BaCuCoAs2 (F222) was studied in LDA, where its magnetic moment per formula unit equals 0.00 μB. Within PBEsol+U, Nd$_2$InAl (#123) (remark: another spin order may be lower) is found to have a net magnetic moment of 8.61 μB per formula unit. V$_2$Fe$_3$Si (#141) was studied in r2SCAN, where its net magnetic moment equals 5.82 μB/formula unit. NbRh$_3$ (#221) was studied in PBE, where its net moment per formula unit equals 0.00 μB. Within LDA (VWN), MnBi$_2$Se$_2$Te$_2$ (#166) (remark: another spin order may be lower) is found to have a net magnetisation of 5.00 μB per formula unit. TiF$_3$Cl (#221) was studied in PBEsol (remark: doubtful: the run may have ended in a false, metastable or unconverged electronic or spin state), where its net magnetic moment per f.u. equals 0.00 μB. Ba(OH)$_2$·H$_2$O (#34) was studied in r2SCAN+rVV10, where its magnetic moment per formula unit equals 0.00 μB. Within r2SCAN+rVV10, BaW$_6$Te$_6$ (#174) is found to have a net moment per formula unit of 0.00 μB. NbSe$_3$ (#11) was studied in vdW-DF3-opt2, where its net magnetic moment equals 0.00 μB per formula unit. Sn3O4 (P21/c) was studied in r2SCAN+rVV10, where its magnetic moment equals 0.00 μB/formula unit. CoPd$_2$O$_6$ (#162) was studied in r2SCAN+U+rVV10, where its magnetic moment per formula unit equals 0.00 μB. Within r2SCAN+rVV10, Cs$_4$ZrTe$_3$Se (#11) is found to have a net magnetic moment of 0.00 μB per formula unit. CoSiF$_6$ (#148) was studied in r2SCAN+U, where its total magnetic moment equals 0.00 μB/formula unit. Within PBE, Heusler Co$_2$FeIn is found to have a magnetic moment of 5.15 μB per formula unit. Within r2SCAN+rVV10, KTlO (C2/m) is found to have a total spin moment of 0.00 μB per formula unit. Sc$_2$PuS$_4$ (#63) was studied in r2SCAN, where its magnetic moment equals 0.00 μB per formula unit. Within r2SCAN, La3IrO7 (Cmcm) is found to have a magnetic moment of 0.00 μB per formula unit. Ce₄AuN₄Br₃ (#99) was studied in r2SCAN, where its magnetic moment equals 0.00 μB/formula unit. Within r2SCAN+U, wüstite (FeO) (remark: in its own antiferromagnetic order) is found to have a net moment of 0.00 μB/formula unit. CrBO$_3$ (#62) was studied in PBE, where its total magnetic moment equals 0.00 μB/formula unit. MnO(OH)$_2$ (#12) was studied in r2SCAN+U, where its net moment equals 0.00 μB/formula unit. Within LDA+SOC, Ti3NbRu3Co (P4mm) (remark: another spin order may be lower) is found to have a net magnetic moment of 1.09 μB per formula unit. cubic Co$_3$O$_4$ was studied in PBE+U (remark: not the ground state), where its net moment equals 10.27 μB/formula unit. Within r2SCAN, Cu2Au (P-3m1) is found to have a net magnetic moment per f.u. of 0.00 μB. Within r2SCAN+rVV10, Sc$_4$Zr$_9$S$_{24}$ (#162) is found to have a total spin moment of 0.00 μB/formula unit. HfMnAg (#107) was studied in HSE06 (remark: another spin order may be lower), where its total magnetic moment equals 3.11 μB/formula unit. Within PBEsol, HfMnRhFe (#93) (remark: another spin order may be lower) is found to have a net magnetisation of 4.23 μB per formula unit. CuPdO$_3$ (#12) was studied in r2SCAN+U, where its net magnetisation equals 0.00 μB per formula unit. Au$_4$In$_3$Sn$_2$Sb (#156) was studied in PBEsol, where its net magnetisation equals 0.00 μB per formula unit. Mn$_2$CoPd (#123) was studied in r2SCAN, where its net magnetisation equals 9.23 μB per formula unit. Within HSE06, UMo$_6$S$_8$ (#148) is found to have a net moment per formula unit of 0.00 μB. Within r2SCAN, NiAs2O6 (P-31m) is found to have a magnetic moment of 0.00 μB/formula unit.